Q: What does r2SCAN+rVV10 with HSE06 band edges give for a barium vacancy defect (Vac<sub>Ba</sub>) in BaLaAgSe<sub>2</sub>S [No. 63]?
A: The transition level above valence band (-1/-2) is 0.55 eV and the transition level below conduction band (-1/-2) is 1.76 eV.

Task: estimate the r2SCAN+rVV10 with HSE06 band edges result for an interstitial hydrogen atom (H<sub>i</sub>) in ScPSe<sub>3</sub>S [No. 2].
Answer: transition level above valence band (+1/-1) 1.30 eV and transition level below conduction band (+1/-1) 0.70 eV